Computed values

compound & space group & system & method & result \\
\hline
Zr$_{4}$CuPdAs$_{6}$ & I$\bar{4}$2m, #121 & - & HSE06 hybrid DFT & computed band gap 0.00 eV \\
LiAgV$_{2}$O$_{4}$F$_{4}$ & P2/c, #13 & - & r2SCAN meta-GGA & electron mass (at 2° from c) 9.2 m_e; electron mass (along b) 33 m_e \\
rhombohedral S & R-3 & at 1 GPa & DFT-LDA & lowest optical phonon at the zone centre (negative if imaginary) 128.3 cm⁻¹ \\
NbMoC & Fdd2, #43 & - & r2SCAN meta-GGA & mean interband ε2 from 800 to 2500 nm 38 \\